Computed values

We ran r2SCAN+rVV10 and r2SCAN on indium trichloride (C2/m) and found that its strongest infrared line is 237 cm-1, its strongest infrared line's intensity is 119 km/mol, its total infrared intensity is 574 km/mol and its highest polar longitudinal frequency is 301 cm-1.
When the (100) face of Ca2PbSnSi2O10 (P2_1) is calculated with DFT-r2SCAN (remark: perhaps lowered by a distortion), the surface energy is 1.01 J/m².